La6Al2NO (Fm-3m)
functional: PET-OMAD-S (machine-learned potential)
unit cell volume: 1022 Å³
number of formula units Z: 4

Ba2Sr2SnS5 (Cm)
functional: DFT-r2SCAN
conventional cell volume: 590.9 Å³
number of atoms in the cell: 20

Cs2TiClBr5 (I4mm)
functional: PET-OMat-S (machine-learned potential)
volume of the conventional unit cell: 667.1 Å³
number of formula units Z: 2
volume per atom: 37.06 Å³

Sr2RuGeO6 (I4/m)
functional: DFT-PBE
unit-cell volume (Z = 2): 240.5 Å³

Au2ZrP2 (P-3m1)
functional: PET-OMat-S (machine-learned potential)
volume of the conventional unit cell: 92.95 Å³
number of formula units Z: 1
volume per atom: 18.59 Å³

HfTaNb (I4mm)
functional: DFT-r2SCAN
unit cell volume (Z = 2): 116.6 Å³

MgTi5In2 (Amm2)
functional: DFT-r2SCAN
unit cell volume (Z = 2): 303.4 Å³

L10 NiCu
functional: DFT-PBE
unit cell volume (2 atoms): 22.61 Å³

Cs3RbCo2Cl8 (P-3m1)
functional: r²SCAN+U+rVV10
conventional cell volume: 473.9 Å³
number of formula units Z: 1

Mn31ReN32 (Pm-3m)
functional: DFT-r2SCAN
unit cell volume: 591.4 Å³
number of formula units Z: 1

Cu2HfBr6 (R-3)
functional: optB88-vdW
cell volume (hexagonal axes): 730.1 Å³
number of formula units Z: 3

In2GeO (I-42d)
functional: DFT-r2SCAN
conventional cell volume: 348.5 Å³
number of atoms in the cell: 16

Fe5Ni (P-3m1)
functional: DFT-PBE
cell volume V: 70.56 Å³
number of formula units Z: 1

TiNbCoSi2 (I-4m2)
functional: DFT-HSE06
unit-cell volume (Z = 2): 153.2 Å³
volume per atom: 15.32 Å³

CaBe2As2 (P-3m1)
functional: DFT-PBEsol
unit-cell volume: 86.53 Å³
number of atoms in the cell: 5

B4AlP3As2 (R3m)
functional: PET-MAD-S 1.6 (machine-learned potential)
unit cell volume (hexagonal axes, Z = 3): 419.9 Å³

AgSbTe2 (R-3m)
functional: r²SCAN+rVV10
conventional cell volume (hexagonal axes): 333.6 Å³
number of formula units Z: 3
volume per atom: 27.80 Å³

AlRhF6 (R-3)
functional: PET-OMAD-S (machine-learned potential)
unit cell volume (hexagonal axes): 272.2 Å³
number of atoms in the cell: 24

FeZn2InN (P4/mmm)
functional: PET-OMat-S (machine-learned potential)
remark: not the ground state
cell volume V: 72.44 Å³
number of atoms in the cell: 5
volume per atom: 14.49 Å³

Zr2Sn (I4/mmm)
functional: DFT (LDA)
cell volume (Z = 2): 126.2 Å³

Ba2MgS2Br2 (I4/mmm)
functional: SevenNet-0 (machine-learned potential)
cell volume: 429.0 Å³
number of atoms in the cell: 14
volume per atom: 30.65 Å³

Sr2SSe (P4/mmm)
functional: optB88-vdW
unit-cell volume: 117.7 Å³
number of atoms in the cell: 4

Ti2NbTl (P4/mmm)
functional: DFT-r2SCAN
unit cell volume: 74.12 Å³
number of atoms in the cell: 4

ZrSn2S6 (P-3m1)
functional: rev-vdW-DF2
unit cell volume (9 atoms): 205.1 Å³

LuCoSi (P4/nmm)
functional: MS0
cell volume: 95.95 Å³
number of formula units Z: 2

HfCuAl (F-43m)
functional: PET-OMat-S (machine-learned potential)
volume of the unit cell: 214.5 Å³
number of formula units Z: 4

ZrIr2Zn (Fm-3m)
functional: SOGGA
unit cell volume (Z = 4): 244.3 Å³

Sb2S3 (P21/c)
functional: r²SCAN+D3(BJ)
unit cell volume (20 atoms): 521.3 Å³
volume per atom: 26.07 Å³

Sc2TiO5 (Cmc2_1)
functional: DFT-PBE
cell volume V: 408.8 Å³
number of atoms in the cell: 32
volume per atom: 12.78 Å³

NpCu2Ge2 (I4/mmm)
functional: DFT-r2SCAN
cell volume: 169.8 Å³
number of atoms in the cell: 10
volume per atom: 16.98 Å³

K2Si2O5 (Cmme)
functional: DFT-r2SCAN
unit cell volume (36 atoms): 616.0 Å³
volume per atom: 17.11 Å³

V4GaAlN2 (P-6m2)
functional: DFT-r2SCAN
conventional cell volume (8 atoms): 93.12 Å³